Calculated properties

Within r2SCAN+U, NiSnTaO6 [P4_2nm] is found to have a density of 7.49 g/cm³.
a NdScO3(001)/AlGaAs2(112) [zincblende (110)] heterostructure, coincidence cell 4 was studied in r2SCAN+rVV10 with HSE06 band edges (remark: 4f levels left out), where its valence offset (film less substrate) equals -3.00 eV and its conduction offset (film less substrate) equals 1.37 eV.